Formula  Space group  Method  Result  measured
rhombohedral Al<sub>2</sub>Zn<sub>3</sub>Te<sub>6</sub>  #146  HSE06  electronic dielectric constant 7.11; refractive index n 2.67; optical birefringence 0.043; below-bandgap Fresnel reflectance 0.206; optical polarizability 52.4 Å³ per formula unit  -
tetragonal diruthenium trisilicide  #116  r2SCAN  electronic dielectric constant 19.5; vibrational part of the static dielectric constant 82.6; refractive index n 4.42; optical birefringence 0.121; below-bandgap Fresnel reflectance 0.398; optical polarizability 14.1 Å³ per formula unit  -
KPb  I41/acd  r2SCAN  electronic dielectric constant 11.6; vibrational part of the static dielectric constant 5.16; refractive index n 3.40; optical birefringence 0.115; below-bandgap Fresnel reflectance 0.298; optical polarizability 14.9 Å³ per formula unit  -
CuZnW2O8  P1  r2SCAN and HSE06  electronic dielectric constant 4.70; vibrational part of the static dielectric constant 11.5; refractive index n 2.17; optical birefringence 0.206; below-bandgap Fresnel reflectance 0.136; optical polarizability 17.5 Å³ per formula unit  -
monoclinic TiFeF<sub>6</sub>  #5  HSE06  electronic dielectric constant 2.62; refractive index n 1.62; optical birefringence 0.036; below-bandgap Fresnel reflectance 0.056; optical polarizability 8.52 Å³ per formula unit  -
monoclinic potassium iron disulfide  #15  r2SCAN and HSE06  electronic dielectric constant 4.51; vibrational part of the static dielectric constant 3.79; refractive index n 2.12; optical birefringence 0.525; below-bandgap Fresnel reflectance 0.129; optical polarizability 12.9 Å³ per formula unit  -
triclinic calcium vanadate fluoride  #2  r2SCAN  electronic dielectric constant 3.38; vibrational part of the static dielectric constant 7.82; refractive index n 1.84; optical birefringence 0.024; below-bandgap Fresnel reflectance 0.087; optical polarizability 29.8 Å³ per formula unit  -
trigonal RuMgAgF<sub>6</sub>  #163  HSE06  electronic dielectric constant 2.40; refractive index n 1.55; optical birefringence 0.042; below-bandgap Fresnel reflectance 0.047; optical polarizability 9.61 Å³ per formula unit  -
Y2Si2O7  P21/m  r2SCAN  electronic dielectric constant 3.10; vibrational part of the static dielectric constant 6.21; refractive index n 1.76; optical birefringence 0.014; below-bandgap Fresnel reflectance 0.076; optical polarizability 13.9 Å³ per formula unit  Y2Si2O7 (phase not stated): refractive index 1.738 (at 589 nm, middle principal value)
orthorhombic InLaBa<sub>2</sub>Se<sub>5</sub>  #36  r2SCAN and r2SCAN+rVV10  electronic dielectric constant 6.16; vibrational part of the static dielectric constant 7.27; refractive index n 2.48; optical birefringence 0.097; below-bandgap Fresnel reflectance 0.181; optical polarizability 42.0 Å³ per formula unit  -
Ag2F3  C2/c  r2SCAN and HSE06  electronic dielectric constant 3.63; vibrational part of the static dielectric constant 6.96; refractive index n 1.91; optical birefringence 0.310; below-bandgap Fresnel reflectance 0.097; optical polarizability 8.15 Å³ per formula unit  -
Ca2MgTeO6  C2/m  r2SCAN  electronic dielectric constant 3.44; vibrational part of the static dielectric constant 12.4; refractive index n 1.85; optical birefringence 0.021; below-bandgap Fresnel reflectance 0.090; optical polarizability 12.5 Å³ per formula unit  -